Calculated properties

Formula	Space group	Functional	Result	measured
tetragonal RaSr3Br8	I4/mmm, tetragonal	HSE06	calculated smallest direct gap 5.32 eV; calculated Eg (with SOC) 5.30 eV; calculated smallest same-k valence-to-conduction gap with SOC 5.30 eV	-
orthorhombic CsCuGaF6	Imma, orthorhombic	HSE06	calculated smallest direct gap 4.59 eV	-
orthorhombic Ce4CmO9	Imm2, orthorhombic	HSE06	calculated smallest direct gap 0.41 eV	-
BaYZn3GaO7	P63mc	GW (G0W0 from r2SCAN)	calculated smallest direct gap 4.65 eV; QP weight at the VBM 0.77; QP renormalization factor Z_CBM 0.84; calculated Eg (with SOC) 4.64 eV; calculated smallest same-k valence-to-conduction gap with SOC 4.64 eV	-
C12H6O2Br4	C2	HSE06	calculated smallest direct gap 4.09 eV; calculated Eg (with SOC) 3.99 eV	-
monoclinic Sr3CuNb2O9	C2/m, monoclinic	r2SCAN+U	calculated smallest direct gap 2.45 eV	-
monoclinic TiV3O9	Cc, monoclinic	HSE06	calculated smallest direct gap 1.84 eV; theoretical density 2.83 g/cm^3; formation energy ΔEcp relative to the most competing phases 39 meV per atom	-
Yb5Ru2O12	C2/m	HSE06	calculated smallest direct gap 2.13 eV	-
orthorhombic KTl2VO4	Pmn21, orthorhombic	r2SCAN+rVV10	calculated smallest direct gap 2.34 eV; calculated Eg (with SOC) 2.09 eV	-
monoclinic Ag2In2GeSe6	Cc, monoclinic	HSE06	calculated smallest direct gap 1.35 eV; calculated Eg (with SOC) 1.34 eV	optical gap 1.55 eV (single crystal, 300 K, at fixed absorption level 300 cm-1, optical transmission)
monoclinic CsBa2SnS4Cl	P21/c, monoclinic	revPBE+D3	calculated smallest direct gap 2.65 eV	-
PbMgCoF6	P-31c	HSE06	calculated smallest direct gap 5.08 eV; calculated Eg (with SOC) 5.01 eV	-
monoclinic TlAgPu2Cl8	P2/m, monoclinic	r2SCAN+rVV10	calculated smallest direct gap 1.09 eV; calculated Eg (with SOC) 0.91 eV	-
rhombohedral Cs4TlPb2SbF12	R-3, rhombohedral	HSE06	calculated smallest direct gap 4.43 eV; calculated Eg (with SOC) 3.57 eV; theoretical density 5.42 g/cm^3; formation energy ΔEcp relative to the most competing phases 31 meV per atom	-
marcasite-type OsP2	-	vdW-DF2	calculated smallest direct gap 0.72 eV	-
weberite-type La3TaO7	Cmcm	GW (G0W0 from r2SCAN)	calculated smallest direct gap 5.97 eV; QP weight at the VBM 0.76; QP renormalization factor Z_CBM 0.80; calculated Eg (with SOC) 5.67 eV; calculated smallest same-k valence-to-conduction gap with SOC 5.88 eV	band gap 4.6 eV (orthorhombic weberite)
orthorhombic Th2Se5	Pbcn, orthorhombic	r2SCANh	calculated smallest direct gap 1.61 eV	-
cubic PbTiO3	-	r²SCAN	calculated smallest direct gap 1.92 eV	-
orthorhombic Y2Si(PO4)2(P2O7)	P21212, orthorhombic	r²SCAN	calculated smallest direct gap 6.58 eV	-
cubic HfAuIn	F-43m, cubic	HSE06	calculated smallest direct gap 1.18 eV; calculated Eg (with SOC) 0.51 eV; calculated smallest same-k valence-to-conduction gap with SOC 1.29 eV	-
orthorhombic CsSr2PuO5	Immm, orthorhombic	r²SCAN	calculated smallest direct gap 1.18 eV	-
triclinic MgZn6Mn12O24	P1, triclinic	HSE06	calculated smallest direct gap 2.44 eV	-
BiCu2SbS4	Pm	HSE06	calculated smallest direct gap 0.95 eV	-
monoclinic Pb(HF2)F3	C2/c, monoclinic	HSE06	calculated smallest direct gap 4.33 eV; calculated Eg (with SOC) 4.34 eV; calculated smallest same-k valence-to-conduction gap with SOC 4.34 eV	-
monoclinic Li3Bi2PuS6	C2/m, monoclinic	HSE06	calculated smallest direct gap 2.58 eV	-
Rb3Sc2CrTe6	C2/m	HSE06	calculated smallest direct gap 1.28 eV; calculated Eg (with SOC) 0.87 eV	-
tetragonal Cu2BeGeS4	I-42m, tetragonal	r²SCAN	calculated smallest direct gap 0.76 eV	-
trigonal NaBa2PI2	P-3m1, trigonal	HSE06	calculated smallest direct gap 2.15 eV; calculated Eg (with SOC) 2.12 eV	-
cubic Co3O4	Fd-3m, cubic	GW (G0W0 from r2SCAN)	calculated smallest direct gap 1.95 eV; calculated Eg (with SOC) 1.92 eV; QP weight at the VBM 0.62; QP renormalization factor Z_CBM 0.66	-
monoclinic Na2NiGaO4	P2/m, monoclinic	HSE06	calculated smallest direct gap 2.15 eV	-
LaMg3N3	Pc	r2SCAN+rVV10	calculated smallest direct gap 1.14 eV	-
RbK2AlSb2	Ibam	r2SCAN+rVV10	calculated smallest direct gap 1.03 eV; calculated Eg (with SOC) 1.02 eV	-